First-principles data

According to r²SCAN, Mg3NF3 (Pm-3m) (at 300 K) has a median MFP of heat-carrying phonons of 34 nm, a median vg of heat-carrying phonons of 4.6 km s⁻¹ and a median relaxation time of heat-carrying phonons of 7.0 ps.

According to r²SCAN, Sr2LuRuO6 double perovskite (at 600 K) has a median MFP of heat-carrying phonons of 10 nm, a median vg of heat-carrying phonons of 2.8 km s⁻¹ and a median relaxation time of heat-carrying phonons of 3.7 ps.

According to r²SCAN, MgB4O7 (Cmcm) (at 600 K) has a median MFP of heat-carrying phonons of 32 nm, a median vg of heat-carrying phonons of 5.9 km s⁻¹ and a median relaxation time of heat-carrying phonons of 5.4 ps.

At the r2SCAN+U level, MgNi4O8 (R-3m) (at 300 K) shows a median MFP of heat-carrying phonons of 100 nm, a median vg of heat-carrying phonons of 4.3 km s⁻¹ and a median relaxation time of heat-carrying phonons of 20 ps.

At the r²SCAN level, Hg-1212 (Ba2CaCu2HgO6) (at 300 K) shows a median MFP of heat-carrying phonons of 8.1 nm, a median vg of heat-carrying phonons of 2.3 km s⁻¹ and a median relaxation time of heat-carrying phonons of 4.3 ps.

At the r²SCAN level, Sr3Mg2Cu2As4 (P-3m1) (at 600 K) shows a median MFP of heat-carrying phonons of 10 nm, a median vg of heat-carrying phonons of 2.5 km s⁻¹ and a median relaxation time of heat-carrying phonons of 3.9 ps.

According to r²SCAN, Pm2O3 (P-3m1) (at 300 K) has a median MFP of heat-carrying phonons of 16 nm, a median vg of heat-carrying phonons of 3.1 km s⁻¹ and a median relaxation time of heat-carrying phonons of 5.4 ps.

At the r²SCAN level, α-WB (I4_1/amd) (at 300 K) shows a median MFP of heat-carrying phonons of 99 nm, a median vg of heat-carrying phonons of 3.1 km s⁻¹ and a median relaxation time of heat-carrying phonons of 30 ps.

At the r²SCAN level, BaSiO3 (C2/c) (at 300 K) shows a median MFP of heat-carrying phonons of 43 nm, a median vg of heat-carrying phonons of 2.6 km s⁻¹ and a median relaxation time of heat-carrying phonons of 12 ps.

At the r²SCAN level, BaZn(SeO4)2 (R-3) (at 300 K) shows a median MFP of heat-carrying phonons of 10 nm, a median vg of heat-carrying phonons of 2.1 km s⁻¹ and a median relaxation time of heat-carrying phonons of 4.1 ps.

According to r²SCAN, Sm4O4Se3 (Amm2) (at 300 K) has a median MFP of heat-carrying phonons of 19 nm, a median vg of heat-carrying phonons of 2.3 km s⁻¹ and a median relaxation time of heat-carrying phonons of 9.9 ps.

At the r2SCAN+rVV10 level, SrBi2Se4 (R-3m) (at 300 K) shows a median MFP of heat-carrying phonons of 25 nm, a median vg of heat-carrying phonons of 1.5 km s⁻¹ and a median relaxation time of heat-carrying phonons of 16 ps.

At the r2SCAN+rVV10 level, CrSe2 (P6_3/mmc) (at 300 K) shows a median MFP of heat-carrying phonons of 94 nm, a median vg of heat-carrying phonons of 2.6 km s⁻¹ and a median relaxation time of heat-carrying phonons of 32 ps.

At the r2SCAN+U level, SrNi(SO4)2 (R-3) (at 600 K) shows a median MFP of heat-carrying phonons of 4.6 nm, a median vg of heat-carrying phonons of 2.7 km s⁻¹ and a median relaxation time of heat-carrying phonons of 1.4 ps.

At the r²SCAN level, K2LiBO3 (C2) (at 300 K) shows a median MFP of heat-carrying phonons of 4.1 nm, a median vg of heat-carrying phonons of 2.4 km s⁻¹ and a median relaxation time of heat-carrying phonons of 1.5 ps.

According to r²SCAN, NaCl-type SrO (at 600 K) has a median MFP of heat-carrying phonons of 37 nm, a median vg of heat-carrying phonons of 3.2 km s⁻¹ and a median relaxation time of heat-carrying phonons of 11 ps.

According to r²SCAN, Lu2Si2O7 (P21/c) (at 600 K) has a median MFP of heat-carrying phonons of 27 nm, a median vg of heat-carrying phonons of 2.9 km s⁻¹ and a median relaxation time of heat-carrying phonons of 8.5 ps.

At the r²SCAN level, Nb2AlC MAX phase (P6_3/mmc) (at 300 K) shows a median MFP of heat-carrying phonons of 62 nm, a median vg of heat-carrying phonons of 2.9 km s⁻¹ and a median relaxation time of heat-carrying phonons of 23 ps.

According to r²SCAN, Na2Zn2Si2O7 (Ama2) (at 300 K) has a median MFP of heat-carrying phonons of 25 nm, a median vg of heat-carrying phonons of 3.0 km s⁻¹ and a median relaxation time of heat-carrying phonons of 7.8 ps.

At the r²SCAN level, ScGaTeO6 (P-31c) (at 300 K) shows a median MFP of heat-carrying phonons of 53 nm, a median vg of heat-carrying phonons of 3.7 km s⁻¹ and a median relaxation time of heat-carrying phonons of 12 ps.

According to r2SCAN+U, Cu2NiSnO4 (P2/m) (at 600 K) has a median MFP of heat-carrying phonons of 61 nm, a median vg of heat-carrying phonons of 3.1 km s⁻¹ and a median relaxation time of heat-carrying phonons of 19 ps.

According to r2SCAN+rVV10, mitrofanovite Pt3Te4 (at 300 K) has a median MFP of heat-carrying phonons of 52 nm, a median vg of heat-carrying phonons of 1.7 km s⁻¹ and a median relaxation time of heat-carrying phonons of 25 ps.

At the r2SCAN+U level, MgVF4 (Cmmm) (at 300 K) shows a median MFP of heat-carrying phonons of 19 nm, a median vg of heat-carrying phonons of 3.3 km s⁻¹ and a median relaxation time of heat-carrying phonons of 5.6 ps.

At the r²SCAN level, LaY7O12 (C2/c) (at 600 K) shows a median MFP of heat-carrying phonons of 45 nm, a median vg of heat-carrying phonons of 3.2 km s⁻¹ and a median relaxation time of heat-carrying phonons of 13 ps.

At the r²SCAN level, CsBiO2 (C2/c) (at 300 K) shows a median MFP of heat-carrying phonons of 13 nm, a median vg of heat-carrying phonons of 1.6 km s⁻¹ and a median relaxation time of heat-carrying phonons of 9.0 ps.

At the r²SCAN level, Ca2HfZrN4 (P2/m) (at 300 K) shows a median MFP of heat-carrying phonons of 15 nm, a median vg of heat-carrying phonons of 3.7 km s⁻¹ and a median relaxation time of heat-carrying phonons of 5.1 ps.

At the r²SCAN level, Hf2Te (C2/m) (at 600 K) shows a median MFP of heat-carrying phonons of 18 nm, a median vg of heat-carrying phonons of 1.7 km s⁻¹ and a median relaxation time of heat-carrying phonons of 9.4 ps.

At the r²SCAN level, BaMgTe2O7 (Ama2) (at 300 K) shows a median MFP of heat-carrying phonons of 28 nm, a median vg of heat-carrying phonons of 2.6 km s⁻¹ and a median relaxation time of heat-carrying phonons of 9.9 ps.

At the r²SCAN level, Ba3Sc2TeO9 (P63mc) (at 300 K) shows a median MFP of heat-carrying phonons of 8.8 nm, a median vg of heat-carrying phonons of 2.6 km s⁻¹ and a median relaxation time of heat-carrying phonons of 3.5 ps.

According to r2SCAN+U, La2FeAlO6 (R-3) (at 600 K) has a median MFP of heat-carrying phonons of 1.0 nm, a median vg of heat-carrying phonons of 2.5 km s⁻¹ and a median relaxation time of heat-carrying phonons of 0.56 ps.

At the r2SCAN+U level, MnCrO3 (P-1) (at 300 K) shows a median MFP of heat-carrying phonons of 77 nm, a median vg of heat-carrying phonons of 4.0 km s⁻¹ and a median relaxation time of heat-carrying phonons of 15 ps.

At the r²SCAN level, LaY3O6 (Ia-3) (at 600 K) shows a median MFP of heat-carrying phonons of 39 nm, a median vg of heat-carrying phonons of 2.9 km s⁻¹ and a median relaxation time of heat-carrying phonons of 11 ps.